{"compound": "K3CuMn2Te4", "space_group": "Cm", "method": "r2SCAN", "total magnetic moment [μB/formula unit]": 0.00}
{"compound": "Ti4MoTe4", "space_group": "I4/m", "method": "r²SCAN+rVV10", "total magnetic moment [μB/formula unit]": 0.00}